First-principles data

We ran PBEsol+DMFT on Hf₂Ru (P3̄m1) and found that its Sommerfeld coefficient γ is 9.813 mJ/(mol K²). We ran PBEsol+DMFT on Y₂Co₄Si₃P (P4mm) (-1% uniaxial strain along [110]) and found that its Sommerfeld coefficient γ is 20.84 mJ/(mol K²). We ran PBEsol+DMFT on Ag₂CoNiAl₄ (P4mm) and found that its Sommerfeld coefficient γ is 14.312 mJ/(mol K²). When Ru₃Co₃Ni₂ (Immm) is calculated with PBEsol+DMFT, the Sommerfeld coefficient γ is 53.880 mJ/(mol K²). We ran PBEsol+DMFT on NiCo3Al4 (Cmmm) and found that its Sommerfeld coefficient γ is 14.904 mJ/(mol K²). We ran PBEsol+DMFT on TaCo (Pm3̄m) (remark: not the ground state) and found that its Sommerfeld coefficient γ is 15.390 mJ/(mol K²). We ran PBEsol+DMFT on Cr2AlC MAX phase (P63/mmc) and found that its Sommerfeld coefficient γ is 9.156 mJ/(mol K²). Experimentally, Cr2AlC (P63/mmc) has a Sommerfeld coefficient of 16.2 mJ/(mol K²) (MAX phase, low-temperature heat capacity). We ran PBEsol+DMFT on the (101) face of SmCoSb₂ (P4/nmm) (7.8 Å film) and found that its Sommerfeld coefficient γ is 10.220 mJ/(mol K²).